Simulation summary

AcCs₂F₆ [P-62m, #189] was studied in HSE06, where its computed band gap in one spin channel equals 9.02 eV.